DFT results

| compound | space group | theory | remark | result |
|---|---|---|---|---|
| triclinic BeSbF$_{5}$ | P1 | r2SCAN+rVV10 | - | unit cell volume 191.2 Å³; number of atoms in the cell 14 |
| LaGa2 | P6/mmm | PBEsol | - | unit-cell volume (3 atoms) 69.24 Å³ |
| cubic Zn$_{8}$SeS$_{6}$O | F$\bar{4}$3m | PBEsol | - | conventional cell volume 1188 Å³; number of atoms in the cell 64 |
| rhombohedral Na$_{3}$MoSe$_{3}$ | R$\bar{3}$ | r2SCAN | - | unit-cell volume (hexagonal axes) 1153 Å³; number of formula units Z 6 |
| orthorhombic Na$_{2}$MnCl$_{4}$ | Pbam | MACE-MPA-0 (machine-learned potential) | - | unit cell volume (14 atoms) 327.7 Å³; volume per atom 23.41 Å³ |
| perovskite cadmium titanate | Pnma | r2SCAN | - | unit cell volume 221.2 Å³; number of formula units Z 4; volume per atom 11.06 Å³ |
| orthorhombic platinum ditelluride | Pnnm | HISS | - | unit-cell volume (Z = 2) 152.3 Å³; volume per atom 25.38 Å³ |
| SnMgSrF6 | #31 | r2SCAN+rVV10 | - | volume of the unit cell 266.4 Å³; number of atoms in the cell 18 |
| InSc2AlN4 | P-4m2 | r2SCAN | - | unit-cell volume 109.4 Å³; number of formula units Z 1; volume per atom 13.68 Å³ |
| cubic RbSbO$_{3}$ | Pm$\bar{3}$m | BLYP | - | unit-cell volume 72.58 Å³; number of atoms in the cell 5 |
| trigonal MgCrTeO$_{6}$ | P312 | PBEsol | - | cell volume V (Z = 1) 97.56 Å³; volume per atom 10.84 Å³ |
| trigonal Ni$_{4}$Cu$_{3}$In$_{7}$ | P3m1 | PBE | doubtful | cell volume (14 atoms) 284.0 Å³ |